Formula & Theory & Remark & Thermal conductivity (Allen-Feldman, 300 K) [W m-1 K-1] & Thermal diffusivity α at 300 K [mm²/s] \\
\hline
amorphous zinc indium tungsten oxide (In/(Zn+In+W) = 0.39, W/(Zn+In+W) = 0.16) & r2SCAN+rVV10 & a learned potential made the glass; this method failed its lab check; its conductivities tend to be low & 0.694 & 0.276 \\
a-Ge–As–Te (24 at.% Ge, 32 at.% As and 44 at.% Te) & r2SCAN+rVV10 & a learned potential made the glass; this method failed its lab check; its conductivities tend to be low & 0.140 & 0.109 \\
amorphous Ge14Se48Te38 & r2SCAN+rVV10 & a learned potential made the glass; this method failed its lab check; its conductivities tend to be low & 0.127 & 0.105 \\
a-Si₀.₈₂₂C₀.₁₇₈:H (27 at.% H, mass density 1.908 g cm⁻³) & r2SCAN+rVV10 & a learned potential made the glass; the alloy has partly unmixed; this method failed its lab check; its conductivities tend to be low & 0.517 & 0.320 \\
amorphous indium aluminum hafnium oxide (Al/(In+Al+Hf) = 0.13, Hf/(In+Al+Hf) = 0.13) & r2SCAN+rVV10 & a learned potential made the glass; this method failed its lab check; its conductivities tend to be low & 0.782 & 0.317 \\
amorphous aluminum zirconium silicon oxide (Zr/(Al+Zr+Si) = 0.24, Si/(Al+Zr+Si) = 0.06) & r2SCAN+rVV10 & a learned potential made the glass; this method failed its lab check; its conductivities tend to be low & 1.18 & 0.490 \\
amorphous silicon barium magnesium oxide (Ba/(Si+Ba+Mg) = 0.28, Mg/(Si+Ba+Mg) = 0.13) & r2SCAN+rVV10 & a learned potential made the glass; this method failed its lab check; its conductivities tend to be low & 0.585 & 0.318 \\
a-As–Se–S (39 at.% As, 21 at.% Se and 40 at.% S) & r2SCAN+rVV10 & a learned potential made the glass; this method failed its lab check; its conductivities tend to be low & 0.162 & 0.117 \\
a-Ge–S (22 at.% Ge and 78 at.% S) & r2SCAN+rVV10 & a learned potential made the glass; this method failed its lab check; its conductivities tend to be low & 0.167 & 0.131 \\
amorphous Si76Al24 oxide & r2SCAN+rVV10 & a learned potential made the glass; the cells have voids; this method failed its lab check; its conductivities tend to be low & 0.901 & 0.526 \\
a-SiBC (atomic ratio Si:B:C = 36:58:6, mass density 2.074 g cm⁻³) & r2SCAN+rVV10 & a learned potential made the glass; this method failed its lab check; its conductivities tend to be low & 0.753 & 0.390 \\
amorphous B55Si45 oxide & r2SCAN+rVV10 & a learned potential made the glass; the cells have voids; this method failed its lab check; its conductivities tend to be low & 0.695 & 0.427 \\
amorphous aluminum hafnium tantalum oxide (Hf/(Al+Hf+Ta) = 0.16, Ta/(Al+Hf+Ta) = 0.05) & r2SCAN+rVV10 & a learned potential made the glass; this method failed its lab check; its conductivities tend to be low & 1.15 & 0.452 \\
amorphous Si64N36 at 2.550 g/cm³ & r2SCAN+rVV10 & a learned potential made the glass; this method failed its lab check; its conductivities tend to be low & 0.912 & 0.500 \\
amorphous zirconium lanthanum silicon oxide (La/(Zr+La+Si) = 0.3, Si/(Zr+La+Si) = 0.12) & r2SCAN+rVV10 & a learned potential made the glass; this method failed its lab check; its conductivities tend to be low & 0.822 & 0.356 \\
amorphous titanium niobium scandium zirconium oxide (Nb/(Ti+Nb+Sc+Zr) = 0.23, Sc/(Ti+Nb+Sc+Zr) = 0.1, Zr/(Ti+Nb+Sc+Zr) = 0.05) & r2SCAN+rVV10 & a learned potential made the glass; this method failed its lab check; its conductivities tend to be low & 1.11 & 0.432 \\
a-C:H (8 at.% H, mass density 3.156 g cm⁻³) & r2SCAN+rVV10 & a learned potential made the glass; the glass is under strong stress; this method failed its lab check; its conductivities tend to be low & 2.32 & 1.18 \\
amorphous Hf55Al45 oxide & r2SCAN+rVV10 & a learned potential made the glass; this method failed its lab check; its conductivities tend to be low & 0.897 & 0.350 \\
a-HfAlON (28.2 at.% Hf, 12.1 at.% Al, 29.8 at.% O and 29.8 at.% N) & r2SCAN+rVV10 & a learned potential made the glass; this method failed its lab check; its conductivities tend to be low & 0.772 & 0.317 \\
a-HfZrON (34.7 at.% Hf, 3.4 at.% Zr, 33.4 at.% O and 28.5 at.% N) & r2SCAN+rVV10 & a learned potential made the glass; this method failed its lab check; its conductivities tend to be low & 0.823 & 0.338 \\
a-HfAlLaON (27.8 at.% Hf, 6.8 at.% Al, 3 at.% La, 46.8 at.% O and 15.6 at.% N) & r2SCAN+rVV10 & a learned potential made the glass; this method failed its lab check; its conductivities tend to be low & 0.766 & 0.317 \\
amorphous indium silicon oxide (Si/(In+Si) = 0.09) & r2SCAN+rVV10 & a learned potential made the glass; this method failed its lab check; its conductivities tend to be low & 0.747 & 0.307 \\
a-SiLaZrON (25.6 at.% Si, 7.6 at.% La, 5 at.% Zr, 40.2 at.% O and 21.6 at.% N) & r2SCAN+rVV10 & a learned potential made the glass; this method failed its lab check; its conductivities tend to be low & 0.766 & 0.381 \\
a-As–Se–S (28 at.% As, 21 at.% Se and 51 at.% S) & r2SCAN+rVV10 & a learned potential made the glass; this method failed its lab check; its conductivities tend to be low & 0.149 & 0.109 \\